Calculated properties

Formula, Symmetry, Case, Theory, Remark, Result, lab value
Mg₂RhSi, P6₃/mmc, -, r2SCAN, -, Rh 4d contribution to N(EF) in states per eV per Rh atom 0.23; Si 3p contribution to N(EF) in states per eV per Si atom 0.31, -
La₃SbS₂, Immm, -, r²SCAN+rVV10, -, barycentre of the filled part of the Sb 5p band referenced to the Fermi energy -2.53 eV; S 3p electron count per atom (filled states) 4.6; barycentre of the filled part of the S 3p band referenced to the Fermi energy -4.50 eV, -
AsTeO5, C2/c, -, r2SCAN, has imaginary modes; without LO-TO splitting, highest-frequency Γ mode without LO–TO splitting 824 cm-1, -
zinc-blende GaAs, F-43m, (100) surface, r²SCAN+rVV10, -, surface energy 1.11 J m⁻², "GaAs (F-43m): surface energy = 0.87 J/m² ((110) face, fracture energy, fracture experiments)"
ordered Cu₃Ta₀.₅Nb₀.₅Se₄, P-4m2, temperature: 300, r2SCAN, -, "κL,c(300 K) from DFT (r2SCAN) + phonon BTE 4.99 W/(m·K)", -
HfRu2B2, I4/mmm, at 8 GPa, r2SCAN, without LO-TO splitting, highest-frequency Γ mode without LO–TO splitting 580 cm-1, -
Dy4FeGa12, Im-3m, -, r2SCAN, -, interband part of Im ε(ω) at a photon energy of 3 eV 17; interband part of Im ε(ω) at a photon energy of 5 eV 7.6, -
ZrSn₂Se₄, Pbam, (110) slab, r²SCAN+rVV10, -, surface energy 0.19 J m⁻², -
Co₅Fe₂, C2/m, -, N12, -, mean density of states in a window of roughly ±0.2 eV centred on EF 1.069 states/eV per atom; spin polarisation near the Fermi level -58.46 %; largest local magnetic moment (spin contribution) 2.433 μB, -
CsKSnF₄, I4mm, -, r²SCAN+rVV10 shifted to the HSE06 gap, -, "E_onset (direct absorption, α = 1/μm) 4.94 eV; calculated optical absorption onset relative to Eg 0.28 eV; E_onset (direct absorption, α = 10/μm) 4.98 eV; coefficient of direct absorption for 589 nm light 0.00 per μm; theoretical maximum power conversion efficiency of a 0.5 μm thick solar cell from direct absorption 0.0 %", -
Cu2MgSiS4, Pmn21, -, perturbation theory (r²SCAN), -, electronic contribution to the dielectric constant as entered in AMSET 6.0, -
Tb₂Mo₃Si₄, P2₁/c, "(100) slab, terminated by Si over Tb", r2SCAN, -, E_vac − EF 4.11 eV, -
Cu₂As₄S₃Cl₂, P2₁/m, -, r²SCAN+rVV10 and r²SCAN, -, average energy of the polar longitudinal-optic modes 21 meV, -
CeAsP₄, P2₁/m, -, r2SCAN, -, Js 0.086 T, -
NiUS₃, Pnma, -, r2SCAN, -, V/N 18.6 Å³/atom, -
Sr₂AgSi, Amm2, -, PBEsol+SOC, -, mean density of states in a window of roughly ±0.2 eV centred on EF 0.611 states/eV per atom; mean magnitude of the group velocity on the Fermi surface 3.301 10⁵ m/s, -
HfZrPb, P4/nmm, -, r2SCAN, -, mean density of states in a window of roughly ±0.2 eV centred on EF 0.688 states/eV per atom, -
NiTaP₂, P6₃/mmc, -, PBEsol, -, enthalpy of formation -0.79 eV per atom, -
FrK2H3, P-3m1, -, r²SCAN+rVV10, -, mean Bader effective charge QB of Fr 0.74 e; mean Bader effective charge QB of K 0.79 e; mean Bader effective charge QB of H -0.77 e, -
Ga₂SnF₈, P-3m1, -, r2SCAN, -, splitting of the top two valence bands 2.24 eV, -
ZrIr₂In, P4/mmm, "neutral point defect Va_{Zr}, supercell size: 32 atoms, reference: pure elements", r²SCAN+SOC, -, formation enthalpy 2.82 eV, -
CsTiF₄, P4/nmm, -, r²SCAN+U, -, maximum integrated spin magnetization within an atomic sphere 0.70 μB; mean spin splitting ⟨ΔEs⟩ of the filled bands (topmost 1 eV) 0.003 eV; mean spin-splitting energy over the first 1 eV of the unoccupied bands 0.002 eV, -
CaAg4Au4, I4/mmm, -, r2SCAN, -, plasma energy 6.07 eV; rms electron group velocity at EF 9.31 ×10⁵ m/s; product of resistivity and mean free path 13.3 ×10⁻¹⁶ Ω m²; minimum unscreened plasma frequency 5.53 eV; largest intraband plasma frequency 6.33 eV; resistivity–mean free path product along the best axis 12.4 ×10⁻¹⁶ Ω m², -
Sc2PdCuIn4, Amm2, -, r2SCAN, -, L* value 77; CIE a* 1; CIELAB b* 3; chroma C* 3, -